DFT results

r²SCAN, against HSE06's band edges run on HgInAlSiAs4 (I-4), interstitial H finished: donor ionization energy = 0.07 eV, acceptor ionization energy = 1.00 eV, ionisation energy of the defect's deepest level with respect to the closer band edge = 0.07 eV, E_f(H_i⁺, EF = E_VBM) = 0.73 eV
r²SCAN, against HSE06's band edges run on rhombohedral yttrium bismuth oxide Y3BiO6 (#148), Cu_i center finished: donor ionization energy = 1.81 eV, acceptor ionization energy = 2.03 eV
a hydrogen-like model (on r²SCAN's band mass) run on Au3SnP7 (P21/m), interstitial H (remark: a hydrogen-like estimate) finished: donor ionization energy = 0.01 eV, ionisation energy of the defect's deepest level with respect to the closer band edge = 0.01 eV
r²SCAN, against HSE06's band edges run on perovskite YGaO3 (Pnma), interstitial F finished: donor ionization energy = 3.28 eV, acceptor ionization energy = 2.53 eV, ionisation energy of the defect's deepest level with respect to the closer band edge = 2.53 eV
r²SCAN, against HSE06's band edges run on α-PbO2-type tin dioxide, Mn_Sn center finished: donor ionization energy = 2.16 eV, depth of the deepest energy level introduced by manganese = 0.97 eV
r²SCAN, against HSE06's band edges run on rhombohedral AlZnPS (#160), Sn_S center finished: donor ionization energy = 1.80 eV, acceptor ionization energy = 1.76 eV, ionisation energy of the defect's deepest level with respect to the closer band edge = 1.25 eV
r²SCAN, against HSE06's band edges run on orthorhombic bismuth tantalate, Cr_Bi center finished: donor ionization energy = 2.70 eV, acceptor ionization energy = 3.21 eV, ionisation energy of the defect's deepest level with respect to the closer band edge = 1.75 eV
r²SCAN, against HSE06's band edges run on tetragonal barium strontium titanium oxide Ba7SrTi8O24 (#107), Al_Ti center finished: donor ionization energy = 2.77 eV, acceptor ionization energy = 0.55 eV, ionisation energy of the defect's deepest level with respect to the closer band edge = 0.55 eV
r²SCAN, against HSE06's band edges run on cubic boron antimonide, H_i center finished: donor ionization energy = 0.76 eV, acceptor ionization energy = 0.59 eV, ionisation energy of the defect's deepest level with respect to the closer band edge = 0.59 eV, E_f(H_i⁺, EF = E_VBM) = 2.04 eV
r²SCAN+rVV10, against HSE06's band edges run on tetragonal silver magnesium aluminum telluride AgMg2AlTe4 (#121), Ni_Al center finished: donor ionization energy = 2.51 eV, acceptor ionization energy = 0.95 eV, ionisation energy of the defect's deepest level with respect to the closer band edge = 0.95 eV
a hydrogen-like model (on r²SCAN+rVV10's band mass) run on trigonal zirconium diselenide (ZrSe2) (#164), Mg_i center (remark: a hydrogen-like estimate) finished: donor ionization energy = 0.01 eV, ionisation energy of the defect's deepest level with respect to the closer band edge = 0.03 eV
r²SCAN, against HSE06's band edges run on trigonal GeSi7O16 (#152), Li_i center finished: donor ionization energy = 2.65 eV, ionisation energy of the defect's deepest level with respect to the closer band edge = 2.65 eV